According to DFT-r2SCAN, Ca2Cu3P4 (Ibam) has a C44 of 69.2 GPa, a C55 of 69.9 GPa and a C66 of 59.7 GPa. According to DFT-r2SCAN, Zr6ZnO (P-1) has a C11 of 209 GPa, a C12 of 75.1 GPa, a C13 of 62.4 GPa, a C22 of 196 GPa, a C23 of 65.6 GPa and a C33 of 206 GPa. At the DFT-r2SCAN level, LaGaO₃ (P4/mbm) shows a C11 of 327 GPa, a C12 of 110 GPa, a C13 of 136 GPa, a C33 of 322 GPa, a C44 of 119 GPa and a C66 of 86.6 GPa. At the r²SCAN+rVV10 level, In₃AsSe₂S (Pmn2₁) shows a C44 of 19.3 GPa, a C55 of 22.7 GPa and a C66 of 5.1 GPa. According to DFT-r2SCAN, PtAu₅Zn₆ (Immm) has a C11 of 199 GPa, a C12 of 141 GPa, a C13 of 87.3 GPa, a C22 of 149 GPa, a C23 of 134 GPa and a C33 of 188 GPa. At the DFT-r2SCAN level, ScZrCu₂Sn₂ (P3m1) shows a C11 of 200 GPa, a C12 of 75.0 GPa, a C13 of 59.1 GPa, a C33 of 140 GPa, a C44 of 73.6 GPa and a C14 of 0.1 GPa. According to DFT-r2SCAN, SnBF₄ (P2₁/c) (remark: elastically unstable) has a C11 of 47.4 GPa, a C12 of 13.9 GPa, a C13 of 27.8 GPa, a C22 of 40.5 GPa, a C23 of 24.9 GPa and a C33 of 45.9 GPa. According to r²SCAN+rVV10, C₂₄H₁₆Cl₂Cu₂N₂O₂ (P-1) has a C44 of 12.4 GPa, a C55 of 7.1 GPa, a C66 of 4.0 GPa, a C14 of 0.6 GPa, a C15 of 0.0 GPa and a C16 of 0.1 GPa. According to DFT-r2SCAN, GdBiO4 (P21/c) has a C11 of 202 GPa, a C12 of 83.0 GPa, a C13 of 78.2 GPa, a C22 of 253 GPa, a C23 of 86.6 GPa and a C33 of 241 GPa. At the DFT-r2SCAN level, PdHg (P2₁3) (remark: elastically unstable) shows a C11 of 130 GPa, a C12 of 110 GPa and a C44 of -6.3 GPa. According to DFT-r2SCAN, rock-salt HgSe (Fm-3m) has a C11 of 83.2 GPa, a C12 of 59.1 GPa and a C44 of 20.7 GPa. According to DFT-r2SCAN, BaLaRh₂In₄ (Amm2) has a C44 of 16.0 GPa, a C55 of 35.8 GPa and a C66 of 56.3 GPa. At the DFT-r2SCAN level, Zn₂TeF₈ (C2/m) shows a C46 of 3.9 GPa. At the DFT-r2SCAN level, Sc₂Zr₂Co₂In₅ (P2/m) shows a C11 of 147 GPa, a C12 of 57.4 GPa, a C13 of 56.0 GPa, a C22 of 140 GPa, a C23 of 52.4 GPa and a C33 of 155 GPa. According to DFT-r2SCAN, HoAu₃ (Pmmn) has a C44 of 46.8 GPa, a C55 of 19.0 GPa and a C66 of 30.1 GPa. According to DFT-r2SCAN, BaCaZnF₆ (Imma) has a C44 of 31.2 GPa, a C55 of 9.0 GPa and a C66 of 41.4 GPa. At the DFT-r2SCAN level, Pd2Au2Al (I4/mmm) shows a C11 of 213 GPa, a C12 of 128 GPa, a C13 of 149 GPa, a C33 of 185 GPa, a C44 of 54.3 GPa and a C66 of 39.6 GPa. According to r²SCAN+rVV10, Ag2HgSnTe3S (Cm) has a C46 of -0.2 GPa. According to DFT-r2SCAN, SrPbSiO₄ (P2₁2₁2₁) has a C44 of 46.2 GPa, a C55 of 48.2 GPa and a C66 of 40.3 GPa. According to DFT-r2SCAN, BaAgAu2Zn2 (P-3m1) has a C11 of 114 GPa, a C12 of 65.7 GPa, a C13 of 41.1 GPa, a C33 of 86.6 GPa, a C44 of 23.2 GPa and a C14 of -1.3 GPa. According to DFT-r2SCAN, ordered AgGaSe₀.₅S₁.₅ (C2) has a C44 of 25.0 GPa, a C55 of 16.2 GPa, a C66 of 25.7 GPa, a C15 of -9.2 GPa, a C25 of -0.5 GPa and a C35 of 2.3 GPa. At the r²SCAN+rVV10 level, C₂₂H₃₂N₄O₄ (P-1) shows a C45 of 0.1 GPa, a C46 of -2.6 GPa and a C56 of -0.1 GPa. At the r²SCAN+U level, FeB₂O₄ (P-1) shows a C44 of 70.6 GPa, a C55 of 126 GPa, a C66 of 91.5 GPa, a C14 of -22.1 GPa, a C15 of 2.2 GPa and a C16 of -3.3 GPa. At the r²SCAN+rVV10 level, CsHf₂Br₉ (P2/c) shows a C44 of 7.0 GPa, a C55 of 11.7 GPa, a C66 of 7.4 GPa, a C15 of 1.5 GPa, a C25 of -0.8 GPa and a C35 of 3.3 GPa. At the DFT-r2SCAN level, ordered Hf₀.₅Zr₂.₅N₂ (C2/m) shows a C11 of 334 GPa, a C12 of 128 GPa, a C13 of 145 GPa, a C22 of 353 GPa, a C23 of 87.6 GPa and a C33 of 327 GPa. According to r²SCAN+rVV10 and r²SCAN, Sr₂MgBiSb (Cmc2₁) has a C44 of 16.3 GPa, a C55 of 28.0 GPa and a C66 of 30.6 GPa. According to DFT-r2SCAN, CrCo₃P₄ (Pm) has a C11 of 413 GPa, a C12 of 103 GPa, a C13 of 114 GPa, a C22 of 221 GPa, a C23 of 97.9 GPa and a C33 of 351 GPa. According to DFT-r2SCAN, BaAl₂GeO₆ (C2/c) has a C11 of 31.1 GPa, a C12 of 38.9 GPa, a C13 of 48.8 GPa, a C22 of 125 GPa, a C23 of 62.3 GPa and a C33 of 227 GPa. At the DFT-r2SCAN level, Sr₃Ni₄Ga₄ (I-43m) shows a C11 of 131 GPa, a C12 of 47.3 GPa and a C44 of 38.1 GPa. At the r²SCAN+rVV10 level, AgPtTe4 (P2/m) shows a C46 of 12.1 GPa. According to DFT-r2SCAN, Ag2BiF6 (C2/m) (remark: elastically unstable) has a C11 of 114 GPa, a C12 of 37.7 GPa, a C13 of 60.1 GPa, a C22 of 75.4 GPa, a C23 of 40.9 GPa and a C33 of 98.0 GPa. At the DFT-r2SCAN level, SrPt3Al5 (Cmcm) shows a C11 of 168 GPa, a C12 of 77.7 GPa, a C13 of 87.6 GPa, a C22 of 233 GPa, a C23 of 64.4 GPa and a C33 of 162 GPa.